Calculated properties

formula & symmetry & system & functional & result \\
\hline
CaGaTaO$_5$ & #15 & electrons as charge carriers & HSE06 + SOC & peak relaxation-time-normalized power factor at 300 K 6.4 ×10¹⁰ W/(m K² s); peak relaxation-time-normalized power factor at 600 K 21 ×10¹⁰ W/(m K² s); peak relaxation-time-normalized power factor at 900 K 38 ×10¹⁰ W/(m K² s) \\
TbH$_2$Br & #166 & electrons as charge carriers & HSE06 & peak relaxation-time-normalized power factor at 300 K 29 ×10¹⁰ W/(m K² s); peak relaxation-time-normalized power factor at 600 K 66 ×10¹⁰ W/(m K² s); peak relaxation-time-normalized power factor at 900 K 91 ×10¹⁰ W/(m K² s) \\
Zn$_2$BeO$_3$ & #44 & electrons as charge carriers & r2SCAN + SOC & peak relaxation-time-normalized power factor at 300 K 2.3 ×10¹⁰ W/(m K² s); peak relaxation-time-normalized power factor at 600 K 6.3 ×10¹⁰ W/(m K² s); peak relaxation-time-normalized power factor at 900 K 11 ×10¹⁰ W/(m K² s) \\
Ba$_3$(BO$_3$)(PO$_4$) & #186 & hole transport & HSE06 + SOC & peak relaxation-time-normalized power factor at 300 K 7.2 ×10¹⁰ W/(m K² s); peak relaxation-time-normalized power factor at 600 K 12 ×10¹⁰ W/(m K² s); peak relaxation-time-normalized power factor at 900 K 15 ×10¹⁰ W/(m K² s) \\
ZnInGeAs$_3$ & #8 & electrons as charge carriers & HSE06 + SOC & max. power factor/τ (Seebeck magnitude ≥ 100 μV/K, T = 300 K) 2.8 ×10¹⁰ W/(m K² s); max. power factor/τ (Seebeck magnitude ≥ 100 μV/K, T = 600 K) 17 ×10¹⁰ W/(m K² s) \\